We ran r2SCAN on the (102) surface of LaInO [P4/nmm] (remark: on (102), next to In and La) and found that its E_a(H2* dissociation, r2SCAN) is 0.38 eV, its r2SCAN activation energy for H2 dissociation from the gas phase is 0.298 eV and its r2SCAN transition-state energy for H2 dissociation is 0.30 eV.
We ran r2SCAN on the (001) surface of La3Sb2Se3 [P21/m] (remark: on (001), next to La and Se) and found that its E_a(H2* dissociation, r2SCAN) is 1.81 eV, its r2SCAN activation energy for H2 dissociation from the gas phase is 1.71 eV, its adsorption energy ΔE_ads of H2 dissociated into neighboring fragments, calculated with r2SCAN is 1.70 eV and its r2SCAN transition-state energy for H2 dissociation is 1.71 eV.